DFT results

ZrSnS₄ in P2/m, No. 10, 2D form, 1 layer thick by PBE+D3(BJ) -> energy of cleavage 0.35 J m-2
orthorhombic tungsten(IV) telluride, 2D form, 1 layer thick by r²SCAN+D3(BJ) -> energy of cleavage 0.42 J m-2
PdTaNbS₆ in Cm, No. 8, 2D form, thickness of 2 layers by DFT (LDA) -> energy of cleavage 0.32 J m-2
diindium trisulfide in R3̄m, No. 166, 2D form, thickness of 3 layers by r²SCAN+D3(BJ) -> energy of cleavage 0.30 J m-2
HfSn₃Se₈ in P2/m, No. 10, 2D form, thickness of 2 layers by PBE+D3(BJ) -> energy of cleavage 0.38 J m-2
rhombohedral moly disulfide, 2D form, thickness of 3 layers by DFT (LDA) -> energy of cleavage 0.38 J m-2
SnBiSbTe4 in R3m, sheet, 1 layer by DFT (LDA) -> energy of cleavage 0.36 J m-2
MoSTe in R3m, sheet, 4 layers by DFT (LDA) -> energy of cleavage 0.44 J m-2